Simulation summary

Compound & Symmetry & Method & Result \\
\hline
In$_{3}$PAsSb & Cm & PET-OMat-S (machine-learned potential) & conventional cell volume (Z = 4) 739.2 Å³ \\
SnSiO4 & R-3m & MACE-MPA-0 (machine-learned potential) & unit cell volume (hexagonal axes) 823.0 Å³; number of formula units Z 6 \\
RuIr2Zn & P4/mmm & DFT (r2SCAN) & unit-cell volume (4 atoms) 55.28 Å³ \\
Pd$_{3}$Al & Immm & r2SCAN+rVV10 & volume of the conventional unit cell (Z = 2) 115.2 Å³; volume per atom 14.41 Å³ \\